First-principles data

DFT-r2SCAN predicts that Y2Pd4InSi3 (P-4m2) has a field gradient Vzz (Y) of 3.66 ×10²¹ V/m², a field gradient's asymmetry (Y) of 0.49, a field gradient Vzz (In) of -9.53 ×10²¹ V/m², a field gradient's asymmetry (In) of 0.00, a quadrupole coupling size (In) of 178 MHz and a highest NQR line (In) of 29.6 MHz. r2SCAN+rVV10 gives PaMnRa₃S₆ (R3̄c, No. 167) a field gradient Vzz (S) of 1.77 ×10²¹ V/m², a field gradient's asymmetry (S) of 0.20, a quadrupole coupling size (S) of 2.97 MHz and a highest NQR line (S) of 1.50 MHz. DFT-r2SCAN gives Ta5Nb2 (I4/mmm) a field gradient Vzz (Nb) of -1.23 ×10²¹ V/m², a field gradient's asymmetry (Nb) of 0.00, a quadrupole coupling size (Nb) of 9.55 MHz and a highest NQR line (Nb) of 1.59 MHz. r2SCAN+U gives PbCdCoO4 (Imma) a field gradient Vzz (Pb) of -19.3 ×10²¹ V/m², a field gradient's asymmetry (Pb) of 0.67, a field gradient Vzz (Cd) of 2.65 ×10²¹ V/m², a field gradient's asymmetry (Cd) of 0.77, a field gradient Vzz (Co) of -10.4 ×10²¹ V/m² and a field gradient's asymmetry (Co) of 0.67.